Computed values

tetragonal Tl5Hf4Sc (P4/mmm, #123)
functional: GGA-PBEsol
conventional cell volume: 215.0 Å³
number of atoms in the cell: 10
volume per atom: 21.50 Å³

θ-copper dialuminide (I4/mcm, #140)
functional: revPBE+D3
conventional cell volume (Z = 4): 167.2 Å³

O2H4SeBr2 (P1)
functional: r2SCAN+D4
conventional cell volume: 158.1 Å³
number of atoms in the cell: 9

monoclinic Al3Cu (C2/m, #12)
functional: GGA-PBEsol
conventional cell volume: 117.9 Å³
number of formula units Z: 2

orthorhombic Mg2BaO3 (Immm, #71)
functional: HSE
conventional cell volume (12 atoms): 157.8 Å³
volume per atom: 13.15 Å³

orthorhombic AgMo3 (Cmmm, #65)
functional: WC
conventional cell volume (Z = 2): 126.7 Å³

tetragonal manganese mononitride (I4/mmm, #139)
functional: r²SCAN
conventional cell volume (4 atoms): 36.70 Å³

PdCd (Pm-3m)
functional: HSE
conventional cell volume: 34.35 Å³
number of formula units Z: 1
volume per atom: 17.18 Å³